DFT results

| Compound | Space group | Functional | Eg (HSE06+SOC) [eV] | Valence-band-edge spin splitting calculated with HSE06 [meV] | HSE06 VBM valley splitting [meV] |
|---|---|---|---|---|---|
| rhombohedral C₄Cs₃F₄O₁₂Pb₅PoRb | #160 | HSE06 with spin-orbit coupling | 1.00 | 1059 | 1059 |